niobium ruthenium antimonide (NbRuSb) in F-43m (fixed NbFeSb cell) was studied in GGA-PBEsol, where its lowest zone-center optical phonon frequency (negative if imaginary) equals 235.9 1/cm.
Within r²SCAN, BaPtSb in P-6m2 is found to have a smallest principal value of ħω_p of 1.58 eV, a flat-surface solar absorptance of 52 %, a quasi-static Q_LSPR (−ε_1/ε_2) at 532 nm of 0.00, a reflectance (532 nm) of 49 %, a luminous transmittance in daylight (10 nm film) of 56 % and a reflectance difference between polarizations at 532 nm of 29 points.